First-principles data

ZrPo in #194
functional: r²SCAN
plasma frequency: 2.62 eV
rms Fermi velocity: 4.60 ×10⁵ m/s
resistivity times mean free path: 36.6 ×10⁻¹⁶ Ω m²
lowest plasma frequency: 2.56 eV
highest plasma frequency: 2.74 eV
resistivity times mean free path along best axis: 35.2 ×10⁻¹⁶ Ω m²

BaYbPBr in #160
functional: r2SCAN+rVV10
plasma frequency: 1.19 eV
rms Fermi velocity: 1.46 ×10⁵ m/s
resistivity times mean free path: 98.2 ×10⁻¹⁶ Ω m²
lowest plasma frequency: 1.14 eV
highest plasma frequency: 1.22 eV
resistivity times mean free path along best axis: 89.1 ×10⁻¹⁶ Ω m²

PdCuGa6 in #12
functional: r²SCAN
plasma frequency: 6.51 eV
rms Fermi velocity: 9.25 ×10⁵ m/s
resistivity times mean free path: 11.3 ×10⁻¹⁶ Ω m²
lowest plasma frequency: 5.78 eV
highest plasma frequency: 7.21 eV
resistivity times mean free path along best axis: 9.56 ×10⁻¹⁶ Ω m²

SrAu4Sn12 in #204
functional: r²SCAN
plasma frequency: 2.97 eV
rms Fermi velocity: 5.00 ×10⁵ m/s
resistivity times mean free path: 30.9 ×10⁻¹⁶ Ω m²